According to r2SCAN+rVV10, C15H14O4S (P-1) has a volume of the unit cell of 639.9 Å³ and a number of formula units Z of 2.
According to PBEsol, BaGa2ZrO6 (R32) has a unit cell volume (hexagonal axes) of 347.6 Å³ and a number of formula units Z of 3.
According to PBEsol, YTi3N4 (P63/mmc) has a cell volume V (Z = 2) of 164.5 Å³.
At the PBEsol level, AgCuPt<sub>4</sub> (I-4m2) shows a cell volume V (Z = 2) of 195.6 Å³.
According to r2SCAN+D3(BJ), BaSr5O6 (P-62m) has a conventional cell volume (12 atoms) of 207.5 Å³.
According to r²SCAN, ZnAs2O4 (P21/c) has a unit cell volume of 411.3 Å³ and a number of atoms in the cell of 28.
At the r²SCAN level, Co<sub>2</sub>RhSc<sub>5</sub> (I4/mcm) shows a unit cell volume of 590.1 Å³ and a number of atoms in the cell of 32.
At the r2SCAN+rVV10 level, AlLaTe (Cmcm) shows a cell volume V of 343.8 Å³ and a number of formula units Z of 4.
According to r²SCAN, CoSi<sub>2</sub>Th (Cmcm) has a cell volume V of 275.0 Å³ and a number of formula units Z of 4.
At the PBEsol level, S<sub>3</sub>SeTl<sub>3</sub>V (R3m) shows a conventional cell volume (hexagonal axes) of 629.9 Å³ and a number of atoms in the cell of 24.
At the r2SCAN+rVV10 level, Ir<sub>2</sub>P<sub>2</sub>Rb (I4/mmm) shows a volume of the conventional unit cell (10 atoms) of 208.1 Å³ and a volume per atom of 20.81 Å³.
At the r²SCAN level, CsCl-type ruthenium monoaluminide shows a cell volume V of 26.54 Å³ and a number of atoms in the cell of 2.
At the r²SCAN level, hexagonal CuCo3FeCe (P-6m2, #187) shows a unit cell volume of 85.38 Å³ and a number of formula units Z of 1.
According to PBEsol, luzonite-type In<sub>0.25</sub>Ga<sub>0.75</sub>P (P-43m) has a cell volume V (8 atoms) of 170.8 Å³.
According to r2SCAN+U, K2CoVO5 (P21) has a conventional cell volume (18 atoms) of 323.5 Å³ and a volume per atom of 17.97 Å³.
According to LAK, Ga5P4As (I-4m2) has a unit cell volume of 431.4 Å³ and a number of formula units Z of 2.
According to r²SCAN, PPdRu (P4/nmm) has a unit cell volume of 88.50 Å³, a number of formula units Z of 2 and a volume per atom of 14.75 Å³.
According to MACE-MPA-0 (machine-learned potential), Cu<sub>2</sub>NP<sub>3</sub>Rb<sub>2</sub>Ti<sub>2</sub> (Fmm2) has a volume of the conventional unit cell of 933.1 Å³, a number of atoms in the cell of 40 and a volume per atom of 23.33 Å³.
At the MACE-MPA-0 (machine-learned potential) level, Bi<sub>3</sub>In<sub>4</sub>SbSn<sub>4</sub> (P3m1) shows a volume of the unit cell (Z = 1) of 370.9 Å³ and a volume per atom of 30.91 Å³.
According to r²SCAN, Co<sub>3</sub>Ni<sub>2</sub> (P4/mmm) has a cell volume (Z = 2) of 106.7 Å³.
At the PET-MAD-S 1.6 (machine-learned potential) level, Cu<sub>2</sub>LiP<sub>2</sub>Y (P-3m1) shows a volume of the unit cell of 89.87 Å³, a number of atoms in the cell of 6 and a volume per atom of 14.98 Å³.
At the HSE06 level, Ta4WCr (P4/mmm) shows a unit-cell volume of 99.41 Å³ and a number of atoms in the cell of 6.
According to PBEsol, FNa<sub>2</sub>O<sub>3</sub>Sb (I4mm) has a cell volume V (Z = 2) of 184.2 Å³.
According to MACE-MPA-0 (machine-learned potential), GePtRuSi (P4mm) has a cell volume V of 58.06 Å³ and a number of atoms in the cell of 4.
According to PET-OMat-S (machine-learned potential), LiMgNaS<sub>2</sub> (P3m1) has a unit cell volume of 99.35 Å³ and a number of formula units Z of 1.
According to PBEsol, Pd<sub>9</sub>Ta<sub>2</sub>V (P-3m1) has a unit cell volume of 177.4 Å³ and a number of atoms in the cell of 12.
At the r2SCAN+D4 level, Mg2SiO4 (Cmc21) shows a volume of the conventional unit cell (Z = 4) of 240.8 Å³ and a volume per atom of 8.601 Å³.
At the SevenNet-0 (machine-learned potential) level, CoNi<sub>2</sub>Si<sub>6</sub> (P-3m1) shows a unit cell volume of 118.8 Å³ and a number of formula units Z of 1.
According to r²SCAN, Pt<sub>2</sub>Zr<sub>3</sub> (P4<sub>2</sub>/mnm) has a unit-cell volume (Z = 4) of 395.6 Å³.
At the PBEsol level, AgCo<sub>4</sub> (I4/m) shows a unit cell volume of 116.3 Å³ and a number of formula units Z of 2.
According to PBEsol, Sc3In2N5 (Immm) has a unit cell volume (20 atoms) of 234.6 Å³.
At the r²SCAN level, CsBa2Nb3O10 (P4/mmm) shows a unit cell volume of 249.6 Å³ and a number of formula units Z of 1.